Computed values

| Crystal | Symmetry | Theory | Result |
|---|---|---|---|
| AlAsGa3PSb2 | Pm, monoclinic | HISS+SOC | highest zone-center phonon frequency of the computed cell 423.0 cm-1; energy of mixing ΔE_mix (reference states: Ga3AlAsSb3 and Ga3AlAsP3, both in space group Pmm2) 20.93 meV per atom |
| CrRbTe2 | R3m, rhombohedral | DFT-r2SCAN | highest zone-center phonon frequency of the computed cell 223.0 cm-1; maximum atom-resolved spin moment 3.393 μ_B |
| CsLiNaS4Ta | I-4, tetragonal | DFT-HSE06 | highest zone-center phonon frequency of the computed cell 441.7 cm-1; energy of mixing ΔE_mix (reference states: CsNa2TaS4 and CsLi2TaS4, both in space group I-42m) -8.825 meV per atom |
| Cd3Hg2O6Zn | Cm, monoclinic | DFT-r2SCAN | highest zone-center phonon frequency of the computed cell 662.2 cm-1 |
| YAuSO | Cm | DFT-PBEsol | highest zone-center phonon frequency of the computed cell 538.4 cm-1 |
| Hg4Se3S | Amm2 | DFT-r2SCAN | highest zone-center phonon frequency of the computed cell 233.6 cm-1; energy of mixing ΔE_mix (reference states: HgS and HgSe, both in space group P42/mnm) 4.052 meV per atom |
| O6SeSr2Zn | Fm-3m, cubic | PBEsol+D3(BJ) | highest zone-center phonon frequency of the computed cell 739.9 cm-1 |
| lithium peroxide | Immm, orthorhombic | DFT-PBEsol | highest zone-center phonon frequency of the computed cell 911.1 cm-1 |
| La5O12Sc2Y | P1, triclinic | DFT-r2SCAN | highest zone-center phonon frequency of the computed cell 578.0 cm-1; energy of mixing ΔE_mix (reference states: Y3ScO6 and La3ScO6, both in space group R-3) 7.411 meV per atom |
| BY5 | C2/m, monoclinic | SevenNet-l3i5 (machine-learned potential) | highest zone-center phonon frequency of the computed cell 367.5 cm-1 |
| NaNbO2 | R3m, rhombohedral | DFT-PBEsol | highest zone-center phonon frequency of the computed cell 628.9 cm-1 |
| Ag4AuBiSbSn | I212121, orthorhombic | PET-MAD-S 1.6 (machine-learned potential) | highest zone-center phonon frequency of the computed cell 124.5 cm-1 |
| Cu4In3O8Y | R-3m, rhombohedral | DFT-r2SCAN | highest zone-center phonon frequency of the computed cell 670.9 cm-1; energy of mixing ΔE_mix (reference states: YCuO2 and InCuO2, both in space group R-3m) 19.77 meV per atom |
| Al8As4P3Sb | Pm, monoclinic | GFN1-xTB (tight binding) | highest zone-center phonon frequency of the computed cell 428.3 cm-1 |
| GaIn2LaSc2 | I4/mmm, tetragonal | PET-OMat-S (machine-learned potential) | highest zone-center phonon frequency of the computed cell 217.5 cm-1; energy of mixing ΔE_mix (reference states: LaSc2In3 and LaSc2Ga3, both in space group P4/mmm) 19.79 meV per atom |
| Sr4Br3Cl5 | Pm | DFT-r2SCAN | highest zone-center phonon frequency of the computed cell 202.5 cm-1; energy of mixing ΔE_mix (reference states: SrBr2 and SrCl2, both in space group Pnma) 9.225 meV per atom |
| BiBrCa4Te2 | I4/mmm, tetragonal | DFT-r2SCAN | highest zone-center phonon frequency of the computed cell 179.3 cm-1 |
| BaCa2O8Ta2 | R3m, rhombohedral | SevenNet-0 (machine-learned potential) | highest zone-center phonon frequency of the computed cell 936.5 cm-1 |
| BiInSe2Te | Cm, monoclinic | rVV10 | highest zone-center phonon frequency of the computed cell 164.5 cm-1 |
| Ba3O4Pb | Amm2, orthorhombic | SevenNet-l3i5+D3(BJ) (machine-learned potential) | highest zone-center phonon frequency of the computed cell 370.0 cm-1 |
| AuCl2IK4 | P2/m, monoclinic | DFT-r2SCAN | highest zone-center phonon frequency of the computed cell 151.3 cm-1 |
| MgAlIn2 | F222 | PET-OMat-S (machine-learned potential) | highest zone-center phonon frequency of the computed cell 194.4 cm-1 |
| tungsten trifluoride | C2/m, monoclinic | rVV10 | highest zone-center phonon frequency of the computed cell 566.1 cm-1 |